Computed values

La₄NiIr₃ [No. 6]; DFT (PBEsol); longitudinal sound velocity v_l (polycrystalline): 2.695 km/s; polycrystalline transverse sound velocity: 1.227 km/s; θ_D from the mean sound velocity: 135.4 K
Sn₃Ge₃Si₅C [No. 8]; PET-OMat-S (machine-learned potential); longitudinal sound velocity v_l (polycrystalline): 5.281 km/s; polycrystalline transverse sound velocity: 3.072 km/s; θ_D from the mean sound velocity: 357.9 K
NiZnAs [No. 216]; PET-OMat-S (machine-learned potential); longitudinal sound velocity v_l (polycrystalline): 4.616 km/s; polycrystalline transverse sound velocity: 2.127 km/s; θ_D from the mean sound velocity: 287.5 K
NiCo2Pt [P4/mmm]; DFT (PBEsol); longitudinal sound velocity v_l (polycrystalline): 5.563 km/s; polycrystalline transverse sound velocity: 3.067 km/s; θ_D from the mean sound velocity: 447.9 K